DFT results

Na3BaSr2As2P (Amm2)
functional: r2SCAN+rVV10
energy above hull: 7 meV/atom
cohesive energy: 3.17 eV/atom
density: 3.81 g/cm³

rhombohedral MnO2 (R-3m)
functional: r2SCAN+U+rVV10
energy above hull: 72 meV/atom
density: 4.61 g/cm³
measured: MnO2 (phase not stated): density = 5.03 g/cm³ (synthetic)

monoclinic CoSrLiF6 (P21/c)
functional: r2SCAN+U
energy above hull: 0.0 meV/atom
density: 3.80 g/cm³

C4HN5 (P21/c)
functional: r2SCAN+rVV10
energy above hull: 453 meV/atom
cohesive energy: 5.34 eV/atom
density: 1.64 g/cm³

orthorhombic Pb2SrBaBr8 (Pmmm)
functional: r2SCAN+rVV10
energy above hull: 41 meV/atom
cohesive energy: 3.59 eV/atom
density: 5.22 g/cm³
formation energy with spin-orbit coupling: -1.680 eV/atom

monoclinic FeAgF5 (C2/c)
functional: r2SCAN+U
energy above hull: 19 meV/atom
density: 4.33 g/cm³

rhombohedral ScAg2KCl6 (R3)
functional: r2SCAN+rVV10
energy above hull: 40 meV/atom
cohesive energy: 3.65 eV/atom
density: 3.36 g/cm³

monoclinic Y2NBr3 (C2/m)
functional: r2SCAN+rVV10
energy above hull: 9 meV/atom
cohesive energy: 5.11 eV/atom
density: 4.70 g/cm³

monoclinic UPb2TeO8 (P21/c)
functional: r2SCAN
energy above hull: 0.0 meV/atom
cohesive energy: 4.98 eV/atom
density: 8.41 g/cm³
formation energy with spin-orbit coupling: -1.923 eV/atom

monoclinic TiPaO4Cl (C2/m)
functional: r2SCAN
energy above hull: 61 meV/atom
cohesive energy: 6.69 eV/atom
density: 5.36 g/cm³
formation energy with spin-orbit coupling: -3.315 eV/atom

PbBi6S10 (R-3m)
functional: r2SCAN+rVV10
energy above hull: 31 meV/atom
cohesive energy: 3.34 eV/atom
density: 6.66 g/cm³
formation energy with spin-orbit coupling: -0.324 eV/atom

rhombohedral UAc2NaS6 (R3)
functional: r2SCAN+rVV10
energy above hull: 90 meV/atom
cohesive energy: 5.35 eV/atom
density: 5.58 g/cm³
formation energy with spin-orbit coupling: -2.034 eV/atom